Calculated properties

At the r2SCAN meta-GGA level, the Gd-Rh-Pt compound GdRhPt in Imma shows a states at the Fermi level per eV per atom of its element (Gd 5d) of 0.58, a states at the Fermi level per eV per atom of its element (Gd 4f) of 0.039, a states at the Fermi level per eV per atom of its element (Rh 4d) of 0.81 and a states at the Fermi level per eV per atom of its element (Pt 5d) of 0.44.
According to r2SCAN meta-GGA, HfPdZn2 in F-43m has an interband ε2 (0.5 eV) of 1.4, an interband ε2 (0.75 eV) of 33, an interband ε2 (1 eV) of 43, an interband ε2 (1.25 eV) of 35, an interband ε2 (1.5 eV) of 30 and an interband ε2 (2 eV) of 12.
At the GGA-PBEsol level, Ni2Ag5 in C2/m shows an energy of formation of 0.18 eV/atom.
At the r2SCAN+rVV10 with HSE06 band edges level, a hydrogen interstitial in magnesium mercury selenide (MgHg2Se3) in Imm2 (at the chemical potential limit most favorable to the defect) shows a formation energy with Fermi level at valence band top (charge +1) of 0.46 eV and a formation energy with Fermi level at valence band top (charge 0) of 1.43 eV.
At the r2SCAN meta-GGA level, the (001) surface of K4Mo2O6S2·3H2O in C2/c (ending in OH over K, from the bulk band edges) shows a surface ionization energy of 6.21 eV.
At the r2SCAN+U level, barium lanthanum cobalt oxide (BaLaCoO4) in P2_12_12_1 shows a field gradient Vzz (Ba) of 10.4 ×10²¹ V/m², a field gradient's asymmetry (Ba) of 0.74, a quadrupole coupling size (Ba) of 59.2 MHz, a highest NQR line (Ba) of 32.2 MHz, a field gradient Vzz (La) of 7.41 ×10²¹ V/m² and a field gradient's asymmetry (La) of 0.60.
At the GGA-PBEsol level, LaSc2In2N5 in Imm2 shows a lowest optical phonon at the zone centre (negative if imaginary) of -199.7 cm⁻¹.
At the r2SCAN meta-GGA level, LaCN2I in P2_1/m shows a density of 5.412 g/cm³, a mean distance to the nearest neighbour of 1.914 Å, a lattice constant a of 5.505 Å, a lattice constant b of 4.180 Å, a lattice constant c of 8.256 Å and a β of the conventional cell of 98.88 °.
At the r2SCAN meta-GGA level, Sr2InSn4 in P21/m shows a states at the Fermi level per eV per atom of its element (Sr 4d) of 0.29, a states at the Fermi level per eV per atom of its element (In 5s) of 0.10, a states at the Fermi level per eV per atom of its element (In 5p) of 0.33, a states at the Fermi level per eV per atom of its element (Sn 5s) of 0.061 and a states at the Fermi level per eV per atom of its element (Sn 5p) of 0.33.
According to PET-OMAD-S (machine-learned potential), rock-salt CsBr in Fm-3m has a bulk modulus of 12 GPa. Experiment gives CsBr (Pm-3m) a bulk modulus of 16.7 GPa.
According to HSE06+SOC, free carriers (electrons) in ScSb3S6 in P2_1/m has a Seebeck coefficient at 300 K (doping 1e+18 per cm³) of -495 μV/K, a Seebeck coefficient at 300 K (doping 1e+19 per cm³) of -298 μV/K, a Seebeck coefficient at 300 K (doping 1e+20 per cm³) of -112 μV/K and a Seebeck coefficient at 300 K (doping 1e+21 per cm³) of -20 μV/K.
According to r2SCAN meta-GGA, AlN in R3m (+1.6% uniaxial strain along [0001]) has a lowest optical phonon at the zone centre (negative if imaginary) of 143.0 cm⁻¹, a mean lattice thermal conductivity at 300 K of 214.3 W/(m K), a lattice thermal conductivity across the c axis at 300 K of 238.9 W/(m K) and a mean lattice thermal conductivity at 300 K with a single isotope of each element of 214.6 W/(m K). Experimentally, unstrained AlN (P63mc) has a thermal conductivity of 170 W/(m K) (manufacturer's data) and a thermal conductivity of 170 W/(m K) (packaging ceramic).
According to r2SCAN+rVV10, P213 PtAl(111) on R-3m Al4C3(0001) (remark: this method failed a lab check: work of separation) has a work of separation of 1.87 J/m².
According to r2SCAN+rVV10 and r2SCAN, ordered Sn0.25Ge0.75Se in Pm has a largest shear thickness coupling k2 of 1.6 %, a largest clamped film e31f of 0.23 C/m² and a largest harvesting figure of 0.28 GPa.
According to HSE06 hybrid DFT, platinum at the silicon position in amorphous O0.6667Si0.3333 (remark: this method failed its lab check; a learned potential made the glass; HSE06 spreads holes too much in silica) has a standard deviation over sites of the transition level above valence band (+1/0) of 0.10 eV, a standard deviation over sites of the transition level above valence band (0/-1) of 0.39 eV and a standard deviation over sites of the transition level above valence band (-1/-2) of 0.41 eV.
At the HSE06 hybrid DFT level, La on Zn's site in ZrCuSiAs-type LaZnAsO in P4/nmm shows a transition level above valence band (+1/0) of 1.31 eV and a transition level below conduction band (+1/0) of 0.00 eV.
According to r2SCAN with HSE06 band edges, a missing oxygen atom in rutile germanium oxide in P4_2/mnm (remark: further charges may be stable) has a zero phonon line (hole capture at charge 0) of 2.44 eV, a relaxation energy (hole capture at charge 0) of 1.18 eV, a mean phonon energy (hole capture at charge 0) of 62 meV, a lower bound on the Huang Rhys factor (hole capture at charge 0) of 19.1, a classical barrier to nonradiative capture (hole capture at charge 0) of 0.33 eV and an emission peak if radiative (hole capture at charge 0) of 1.26 eV.
According to MACE-MPA-0 (machine-learned potential), Cd2Mg3ZnO6 in Cm has a volume of 13.5 Å³/atom.
At the r2SCAN meta-GGA level, the V-Ru-Ir compound V2RuIr5 in Pbam shows a colour CIELAB (L*) of 85, a colour CIELAB (a*) of 0.00, a colour CIELAB (b*) of -4 and a colour CIELAB (C*) of 4.
According to r2SCAN meta-GGA, niobium vanadium silicide (NbV2Si) in Cmcm has a states at the Fermi level of 0.57 per eV per atom.
According to HSE06 hybrid DFT, In4GaP4As in I-4m2 (under 2 GPa) has a lattice constant a of 4.094 Å, a lattice constant c of 29.14 Å, a density of 4.948 g/cm³, a mean distance to the nearest neighbour of 2.495 Å, a shortest distance from In to its first shell of neighbours of 2.526 Å and a longest distance from In to its first shell of neighbours of 2.585 Å.
According to HSE06 hybrid DFT, francium ytterbium bromide (Fr2YbBr4) in I4/mmm has a computed least direct gap of 2.57 eV, a computed band gap with spin-orbit coupling of 1.94 eV and a computed least direct gap with spin-orbit coupling of 1.94 eV.
At the r2SCAN meta-GGA level, vanadium chromium gallium nitride (V3CrGa2N2) in P3m1 shows an electrons per atom (filled shells, V 3d) of 3.8, a band centre from the Fermi level (filled shells, V 3d) of -2.47 eV, an electrons per atom (filled shells, Cr 3d) of 4.8, a band centre from the Fermi level (filled shells, Cr 3d) of -2.81 eV, an electrons per atom (filled shells, Ga 4s) of 1.1 and a band centre from the Fermi level (filled shells, Ga 4s) of -6.86 eV.
According to r2SCAN+rVV10, trinickel phosphide (110) [I-4] on top of sodium bromide (100) [Fm-3m] has a shortest distance across of 2.60 Å and an interface dipole of 1.13 eV.